DFT results

compound & symmetry & case & method & result \\
\hline
hexagonal Ag$_{3}$Sn & P$\bar{6}$m2 & - & r2SCAN meta-GGA & real part ε$_{1}$ of the complex permittivity for 633 nm light -21; imaginary part of the dielectric function at 633 nm 9.2 \\
Na3Co2SbO6 & C2/m & at 300 K & r2SCAN+U & a-axis lattice thermal conductivity of a single 100 nm grain 6.1 W/(m·K); b-axis lattice thermal conductivity of a single 100 nm grain 5.8 W/(m·K); phonon thermal conductivity in the c direction inside one 100 nm grain 3.7 W/(m·K) \\
monoclinic HfZrTi$_{2}$Ni$_{4}$Ge$_{4}$ & Pm & [010], [001] shear strain component = +3.38% & PET-MAD-S 1.6 (machine-learned potential) & lowest ω$_{opt}$(Γ) (< 0 if imaginary) 108.3 1/cm \\
rhombohedral Li$_{3}$Ag$_{3}$ZnF$_{8}$ & R$\bar{3}$m & - & r2SCAN with spin–orbit coupling & valence-band spin splitting 0.00 meV; coefficient α of the SOC-induced valence-band spin splitting 0.00 eV Å; conduction band spin-splitting energy 0.00 meV; conduction-band spin-splitting constant α 0.00 eV Å \\
hexagonal ScNb$_{2}$B$_{6}$ & P6/mmm & - & PET-OMat-S (machine-learned potential) & lowest ω$_{opt}$(Γ) (< 0 if imaginary) 232.3 1/cm \\
tetragonal Ca$_{2}$OTe & P4/nmm & - & r2SCAN meta-GGA & magnetization M 0.00 μB/atom \\
triclinic C$_{12}$H$_{16}$N$_{2}$O$_{5}$ & P$\bar{1}$ & - & r2SCAN+rVV10 & NN H–N separation 1.03 Å; NN H–O separation 1.04 Å; NN C–H separation 1.08 Å; NN C–O separation 1.22 Å; NN C–N separation 1.34 Å \\
tetragonal BaTi$_{2}$As$_{2}$O & P4/mmm & - & r2SCAN meta-GGA & electric field gradient V$_{zz}$ at Ba -2.82 ×10²¹ V/m²; η$_{Q}$(Ba) 0.06; Ba NQCC (absolute value) 16.1 MHz; highest Ba NQR frequency 8.04 MHz; electric field gradient V$_{zz}$ at Ti 6.74 ×10²¹ V/m²; η$_{Q}$(Ti) 0.03 \\